{"formula": "C2H6K3O8P", "sg": "P-1", "case": "(010) surface plane, top layer a half layer of K, then H, from the bulk band edges", "xc": "r²SCAN+rVV10", "CBM depth below vacuum [eV]": -0.7}
{"formula": "ScHfCu2", "sg": "P4/mmm", "xc": "r²SCAN", "Hf local moment [μ_B]": 0.16, "Cu local moment [μ_B]": 0.03}
{"formula": "MgVO(AsO4)", "sg": "P2_12_12_1", "xc": "r²SCAN", "elastic modulus c11 [GPa]": 88.8, "elastic modulus c12 [GPa]": 39.1, "elastic modulus c13 [GPa]": 36.8, "elastic modulus c22 [GPa]": 84.1, "elastic modulus c23 [GPa]": 64.0, "elastic modulus c33 [GPa]": 144}
{"formula": "Co2NiCu", "sg": "R3m", "xc": "r²SCAN", "elastic modulus c11 [GPa]": 369, "elastic modulus c12 [GPa]": 143, "elastic modulus c13 [GPa]": 108, "elastic modulus c33 [GPa]": 376, "elastic modulus c44 [GPa]": 73.8, "elastic modulus c14 [GPa]": 41.9}
{"formula": "BaTi3(BO3)4", "sg": "C2", "xc": "r²SCAN+U and HSE06", "highest polar LO phonon frequency [cm⁻¹]": 1460}
{"formula": "SrPdSb", "case": "(11-20) slab, about 9 Å thick (on the ordered crystal's own axes), with Bi for the outermost Sb", "xc": "HSE", "calculated Eg [eV]": 0.0}
{"formula": "Cu2ZnGeTe2S2", "sg": "C2", "xc": "r²SCAN", "remark": "signs depend on the cell's orientation", "piezo coefficient d34 [pC/N]": -0.4, "piezo coefficient d36 [pC/N]": -1.1}
{"formula": "yttrium diboride contact to InAlAs2(001)", "xc": "r²SCAN", "areal energy density of the interface [J/m²]": 0.28}
{"formula": "Al0.75Ti0.25N", "sg": "P6_3mc", "case": "disordered solid solution", "xc": "r²SCAN", "mean Al–N NN distance [Å]": 1.89, "mean Ti–N NN distance [Å]": 2.03}
{"formula": "Ba2InSe4", "sg": "P-1", "xc": "r²SCAN + spin-orbit coupling", "SOC-induced valence-band spin splitting [meV]": 0.00, "linear spin-splitting coefficient for holes [eV Å]": 0.00, "conduction band spin-splitting energy [meV]": 0.00, "spin-splitting parameter α of the conduction band [eV Å]": 0.00}
{"formula": "LaZr4N6", "sg": "Cmcm", "xc": "r²SCAN", "free-carrier plasma frequency [eV]": 2.80, "Fermi-surface rms average of vF [×10⁵ m/s]": 6.04, "product of resistivity and mean free path [×10⁻¹⁶ Ω m²]": 40.9, "plasma frequency along the direction where it is lowest [eV]": 1.44, "largest intraband plasma frequency [eV]": 4.24, "electrical resistivity times electron mean free path (ρ·λ) for transport along the best axis [×10⁻¹⁶ Ω m²]": 19.2}
{"formula": "La2RuIr3As4", "sg": "P-4m2", "xc": "r²SCAN", "Ir–As nearest-neighbor distance [Å]": 2.46, "Ru–As nearest-neighbor distance [Å]": 2.53, "La–As nearest-neighbor distance [Å]": 3.24}
{"formula": "HgSnSeTe", "sg": "P63mc", "xc": "GLLB-SC", "hole eff. mass (directional harmonic avg.) [m₀]": 0.310}
{"formula": "V3GaAl", "sg": "C2/m", "xc": "r²SCAN", "normalized volume derivative of the magnetic moment, (V/M)(dM/dV)": 2.76, "B [GPa]": 118}
{"formula": "SmPd2Si", "sg": "Pnma", "xc": "r²SCAN", "B0 [GPa]": 130}
{"formula": "KTlNiF6", "sg": "P-31c", "xc": "r²SCAN+U", "magnitude of the spin contribution to the nickel magnetic moment in the presence of SOC [μ_B]": 1.75, "total spin magnetic moment with spin-orbit coupling [μB per formula unit]": 2.00}